Simulation summary

1. Ti$_{30.7}$Hf$_{2.7}$O$_{66.7}$ glass: r²SCAN+rVV10 (remark: a learned potential made the glass) mean Born charge (Hf) 5.60 e, mean Born charge (O) -2.64 e, mean Born charge (Ti) 5.25 e
2. Zr$_{32.1}$Y$_{4.4}$O$_{48.9}$N$_{14.6}$ glass: r²SCAN+rVV10 (remark: a learned potential made the glass) mean Born charge (N) -3.28 e, mean Born charge (O) -2.68 e, mean Born charge (Y) 4.04 e, mean Born charge (Zr) 5.02 e
3. Zr$_{22}$Hf$_{8.2}$Ta$_{2.6}$O$_{67.1}$ glass: r²SCAN+rVV10 (remark: a learned potential made the glass) mean Born charge (Hf) 5.08 e, mean Born charge (O) -2.57 e, mean Born charge (Ta) 6.08 e, mean Born charge (Zr) 5.21 e
4. Si$_{34.5}$O$_{58.3}$N$_{7.2}$ glass: r²SCAN+rVV10 (remark: a learned potential made the glass; the cells have voids) mean Born charge (N) -1.86 e, mean Born charge (O) -1.66 e, mean Born charge (Si) 3.20 e
5. amorphous Ge40Te42Se18: r²SCAN+rVV10 (remark: a learned potential made the glass) mean Born charge (Ge) 2.23 e, mean Born charge (Se) -1.95 e, mean Born charge (Te) -1.20 e
6. Si$_{30.4}$Na$_{5.8}$O$_{63.8}$ glass: r²SCAN+rVV10 (remark: a learned potential made the glass) mean Born charge (Na) 1.07 e, mean Born charge (O) -1.61 e, mean Born charge (Si) 3.16 e
7. amorphous Si50K30Na20 oxide: r²SCAN+rVV10 (remark: a learned potential made the glass) mean Born charge (K) 1.16 e, mean Born charge (Na) 1.04 e, mean Born charge (O) -1.61 e, mean Born charge (Si) 2.91 e
8. amorphous In81Ga19 oxide: r²SCAN+rVV10 (remark: a learned potential made the glass) mean Born charge (Ga) 3.01 e, mean Born charge (In) 3.25 e, mean Born charge (O) -2.14 e
9. Al$_{29.8}$Sr$_{12.8}$O$_{57.4}$ glass: r²SCAN+rVV10 (remark: a learned potential made the glass) mean Born charge (Al) 2.57 e, mean Born charge (O) -1.87 e, mean Born charge (Sr) 2.42 e
10. Si$_{21.4}$B$_{14.3}$O$_{64.3}$ glass: r²SCAN+rVV10 (remark: a learned potential made the glass) mean Born charge (B) 2.22 e, mean Born charge (O) -1.56 e, mean Born charge (Si) 3.22 e
11. Y$_{32.1}$Si$_{6.6}$O$_{61.3}$ glass: r²SCAN+rVV10 (remark: a learned potential made the glass) mean Born charge (O) -2.27 e, mean Born charge (Si) 3.15 e, mean Born charge (Y) 3.68 e
12. La$_{28.1}$Ti$_{9.9}$O$_{62}$ glass: r²SCAN+rVV10 (remark: a learned potential made the glass) mean Born charge (La) 4.16 e, mean Born charge (O) -2.56 e, mean Born charge (Ti) 4.26 e
13. amorphous Sn57In22Zn11Ga10 oxide: r²SCAN+rVV10 (remark: a learned potential made the glass) mean Born charge (Ga) 3.06 e, mean Born charge (In) 3.37 e, mean Born charge (O) -2.09 e, mean Born charge (Sn) 4.08 e, mean Born charge (Zn) 2.24 e
14. In$_{35.14}$O$_{60.58}$Sn$_{3.6}$Zn$_{0.68}$ glass: r²SCAN+rVV10 (remark: a learned potential made the glass) mean Born charge (In) 3.27 e, mean Born charge (O) -2.16 e, mean Born charge (Sn) 4.01 e, mean Born charge (Zn) 2.24 e
15. amorphous Ge41Si25Se29S5: r²SCAN+rVV10 (remark: a learned potential made the glass) mean Born charge (Ge) 0.74 e, mean Born charge (S) -1.95 e, mean Born charge (Se) -1.83 e, mean Born charge (Si) 1.26 e
16. amorphous Hf74La26 oxynitride with 41% N: r²SCAN+rVV10 (remark: a learned potential made the glass) mean Born charge (Hf) 4.67 e, mean Born charge (La) 4.34 e, mean Born charge (N) -3.27 e, mean Born charge (O) -2.73 e
17. Si$_{27.5}$Ca$_{6.5}$Y$_{4.2}$O$_{49.4}$N$_{12.3}$ glass: r²SCAN+rVV10 (remark: a learned potential made the glass) mean Born charge (Ca) 2.42 e, mean Born charge (N) -2.16 e, mean Born charge (O) -1.85 e, mean Born charge (Si) 3.16 e, mean Born charge (Y) 3.56 e
18. amorphous Hf88Ti12 oxide: r²SCAN+rVV10 (remark: a learned potential made the glass) mean Born charge (Hf) 5.07 e, mean Born charge (O) -2.52 e, mean Born charge (Ti) 4.81 e
19. amorphous As27Si23Se50: r²SCAN+rVV10 (remark: a learned potential made the glass) mean Born charge (As) 0.37 e, mean Born charge (Se) -1.21 e, mean Born charge (Si) 2.20 e
20. germanium-tellurium-selenium glass (34 at.% Ge, 23 at.% Te and 43 at.% Se): r²SCAN+rVV10 (remark: a learned potential made the glass) mean Born charge (Ge) 2.25 e, mean Born charge (Se) -1.45 e, mean Born charge (Te) -0.59 e
21. Zn$_{27.5}$Ge$_{12.9}$In$_{2.6}$O$_{57.1}$ glass: r²SCAN+rVV10 (remark: a learned potential made the glass) mean Born charge (Ge) 3.43 e, mean Born charge (In) 3.23 e, mean Born charge (O) -1.95 e, mean Born charge (Zn) 2.16 e
22. Sn$_{20.8}$Ga$_{12.1}$Zn$_{3.7}$O$_{63.4}$ glass: r²SCAN+rVV10 (remark: a learned potential made the glass) mean Born charge (Ga) 3.07 e, mean Born charge (O) -2.06 e, mean Born charge (Sn) 4.12 e, mean Born charge (Zn) 2.21 e
23. Si$_{37.3}$Ca$_2$O$_{29.2}$N$_{31.6}$ glass: r²SCAN+rVV10 (remark: a learned potential made the glass) mean Born charge (Ca) 2.44 e, mean Born charge (N) -2.24 e, mean Born charge (O) -1.89 e, mean Born charge (Si) 3.25 e
24. SiB:H glass (27 at.% Si, 36 at.% B and 37 at.% H, mass density 2.069 g cm⁻³): r²SCAN+rVV10 (remark: a learned potential made the glass) mean Born charge (B) -0.08 e, mean Born charge (H) -0.42 e, mean Born charge (Si) 0.71 e